Computed values

crystal & symmetry & system & theory & remark & result \\
\hline
tetragonal double perovskite barium yttrium tantalate & - & F on the O site, Wyckoff site 8h, x = 0.24, y = 0.29, z = 0 & r2SCAN with HSE06 band edges & further charges may be stable & 0–0 transition energy for hole capture starting from charge state 0 4.88 eV \\
Bi$_6$TeO$_{12}$ & R$\bar{3}$, no. 148 & Sn on the Bi site & r2SCAN+rVV10 with HSE06 band edges & - & 0–0 transition energy for hole capture starting from charge state -1 1.97 eV; Franck–Condon relaxation energy on hole trapping by the -1 charge state 0.93 eV; average vibrational quantum for hole capture by a center of charge -1 49 meV; ΔE$_b$ (classical, nonradiative hole capture, q = -1) 0.29 eV; PL band maximum ħω_max for radiative capture of a VBM hole in charge state -1 1.04 eV; PL band width W(300 K) for hole capture by the -1 state 0.58 eV \\
Si$_2$(CN$_2$)N$_2$ & Aea2, no. 41 & Ru on the C site & r2SCAN with HSE06 band edges & - & zero-phonon energy for electron capture at a centre of charge 0 3.18 eV; luminescence band width at 300 K for capture of an electron by the defect with charge 0 0.84 eV \\
Ga2TeSe2 & I41md & Te on Se's site & r2SCAN+rVV10 with HSE06 band edges & - & 0–0 transition energy for hole capture starting from charge state -2 1.99 eV; Franck–Condon relaxation energy on hole trapping by the -2 charge state 0.44 eV; average vibrational quantum for hole capture by a center of charge -2 16 meV; lower limit of the Huang-Rhys parameter for hole capture at q = -2 27.5; ΔE$_b$ (classical, nonradiative hole capture, q = -2) 1.34 eV; PL band maximum ħω_max for radiative capture of a VBM hole in charge state -2 1.54 eV \\
Sr$_2$ZnP$_2$ & Cmc2$_1$, no. 36 & C on the P site, crystallographic site 4a located at 0, 0.17, 0.72 & r2SCAN+rVV10 with HSE06 band edges & - & zero-phonon energy for electron capture at a centre of charge 0 1.12 eV; reorganization energy for electron capture by the q = 0 defect 0.36 eV; avg. phonon energy (e⁻ capture at q = 0) 23 meV; lower bound on the electron–phonon coupling strength (Huang–Rhys S) for electron capture at defect charge 0 15.4; classical ΔE$_b$ for nonradiative electron capture at charge 0 0.40 eV; emission peak energy for radiative electron capture in charge state 0 0.76 eV \\
hexagonal antiperovskite Ba$_3$SbN & P6$_3$/mmc, no. 194 & missing N atom & r2SCAN+rVV10 with HSE06 band edges & further charges may be stable & 0–0 transition energy for hole capture starting from charge state +1 1.09 eV; Franck–Condon relaxation energy on hole trapping by the +1 charge state 0.27 eV; average vibrational quantum for hole capture by a center of charge +1 24 meV; lower limit of the Huang-Rhys parameter for hole capture at q = +1 10.9; ΔE$_b$ (classical, nonradiative hole capture, q = +1) 0.64 eV; PL band maximum ħω_max for radiative capture of a VBM hole in charge state +1 0.83 eV \\
Ba$_3$AlF$_9$ & Pnma, no. 62 & Si on the Al site & r2SCAN with HSE06 band edges & - & 0–0 transition energy for hole capture starting from charge state -3 6.84 eV; Franck–Condon relaxation energy on hole trapping by the -3 charge state 1.51 eV; average vibrational quantum for hole capture by a center of charge -3 38 meV; lower limit of the Huang-Rhys parameter for hole capture at q = -3 40.0; ΔE$_b$ (classical, nonradiative hole capture, q = -3) 4.69 eV; PL band maximum ħω_max for radiative capture of a VBM hole in charge state -3 5.33 eV \\
olivine dimagnesium silicate & - & Si-on-Mg antisite defect, 4c (0.22, 0.25, 0.49) & r2SCAN with HSE06 band edges & further charges may be stable & 0–0 transition energy for hole capture starting from charge state 0 4.78 eV; Franck–Condon relaxation energy on hole trapping by the 0 charge state 1.94 eV; average vibrational quantum for hole capture by a center of charge 0 66 meV; lower limit of the Huang-Rhys parameter for hole capture at q = 0 29.3; ΔE$_b$ (classical, nonradiative hole capture, q = 0) 1.04 eV; PL band maximum ħω_max for radiative capture of a VBM hole in charge state 0 2.84 eV \\
Cu$_2$ZnSiSe$_2$S$_2$ & C2, no. 5 & P on the Si site & r2SCAN with HSE06 band edges & - & 0–0 transition energy for hole capture starting from charge state 0 1.19 eV; Franck–Condon relaxation energy on hole trapping by the 0 charge state 0.37 eV; average vibrational quantum for hole capture by a center of charge 0 25 meV; lower limit of the Huang-Rhys parameter for hole capture at q = 0 14.5; ΔE$_b$ (classical, nonradiative hole capture, q = 0) 0.46 eV; PL band maximum ħω_max for radiative capture of a VBM hole in charge state 0 0.82 eV \\
La$_3$CuGeS$_7$ & P6$_3$, no. 173 & Fe on the Cu site & r2SCAN with HSE06 band edges & - & 0–0 transition energy for hole capture starting from charge state 0 1.69 eV; Franck–Condon relaxation energy on hole trapping by the 0 charge state 0.41 eV; average vibrational quantum for hole capture by a center of charge 0 20 meV; lower limit of the Huang-Rhys parameter for hole capture at q = 0 20.3; ΔE$_b$ (classical, nonradiative hole capture, q = 0) 1.00 eV; PL band maximum ħω_max for radiative capture of a VBM hole in charge state 0 1.28 eV \\
Sr3Sc4O9 & R3 & O vacancy, site 9b at 0.01 0.57 0.03 & r2SCAN with HSE06 band edges & The perfect crystal gains by a distortion that a defect or a carrier set off in another calculation, so it is probably unstable at 0 K, and these numbers are for the undistorted form & 0–0 transition energy for hole capture starting from charge state +1 3.60 eV; Franck–Condon relaxation energy on hole trapping by the +1 charge state 1.26 eV; average vibrational quantum for hole capture by a center of charge +1 49 meV; lower limit of the Huang-Rhys parameter for hole capture at q = +1 26.0; ΔE$_b$ (classical, nonradiative hole capture, q = +1) 1.08 eV; PL band maximum ħω_max for radiative capture of a VBM hole in charge state +1 2.33 eV \\
CaMgP2O7 & P-1 & O vacancy, site 2i at 0.37 0.1 0.66 & r2SCAN with HSE06 band edges & further charges may be stable & zero-phonon energy for electron capture at a centre of charge +2 4.23 eV; reorganization energy for electron capture by the q = +2 defect 3.88 eV; avg. phonon energy (e⁻ capture at q = +2) 12 meV; lower bound on the electron–phonon coupling strength (Huang–Rhys S) for electron capture at defect charge +2 324.7; classical ΔE$_b$ for nonradiative electron capture at charge +2 0.01 eV \\
BiSiSe3 & R-3 & interstitial H & r2SCAN+rVV10 with HSE06 band edges & - & 0–0 transition energy for hole capture starting from charge state 0 0.96 eV; Franck–Condon relaxation energy on hole trapping by the 0 charge state 0.59 eV; average vibrational quantum for hole capture by a center of charge 0 26 meV; lower limit of the Huang-Rhys parameter for hole capture at q = 0 22.8; ΔE$_b$ (classical, nonradiative hole capture, q = 0) 0.06 eV \\
Zn$_4$P$_6$ON$_{12}$ & I$\bar{4}$3m, no. 217 & O self-interstitial & r2SCAN with HSE06 band edges & - & 0–0 transition energy for hole capture starting from charge state -1 2.82 eV; Franck–Condon relaxation energy on hole trapping by the -1 charge state 2.33 eV; average vibrational quantum for hole capture by a center of charge -1 16 meV; lower limit of the Huang-Rhys parameter for hole capture at q = -1 142.3; ΔE$_b$ (classical, nonradiative hole capture, q = -1) 0.03 eV \\
Ba$_2$GeS$_4$ & Pnma, no. 62 & missing S atom, 4c (0.19, 0.25, 0.41) & r2SCAN+rVV10 with HSE06 band edges & further charges may be stable; The perfect crystal gains by a distortion that a defect or a carrier set off in another calculation, so it is probably unstable at 0 K, and these numbers are for the undistorted form; From another starting structure this defect rearranged the whole cell, so a lower form exists, its energies are upper limits, and its levels may be wrong & zero-phonon energy for electron capture at a centre of charge +1 2.11 eV; reorganization energy for electron capture by the q = +1 defect 1.01 eV; avg. phonon energy (e⁻ capture at q = +1) 29 meV; lower bound on the electron–phonon coupling strength (Huang–Rhys S) for electron capture at defect charge +1 34.4; classical ΔE$_b$ for nonradiative electron capture at charge +1 0.30 eV; emission peak energy for radiative electron capture in charge state +1 1.10 eV \\
yttrium pentaphosphide & P2$_1$/m, no. 11 & Si on the P site, crystallographic site 4f, (x, y, z) = (0.38, 0.59, 0.05) & r2SCAN with HSE06 band edges & - & zero-phonon energy for electron capture at a centre of charge 0 0.42 eV; reorganization energy for electron capture by the q = 0 defect 0.18 eV; avg. phonon energy (e⁻ capture at q = 0) 35 meV; lower bound on the electron–phonon coupling strength (Huang–Rhys S) for electron capture at defect charge 0 5.2; classical ΔE$_b$ for nonradiative electron capture at charge 0 0.08 eV \\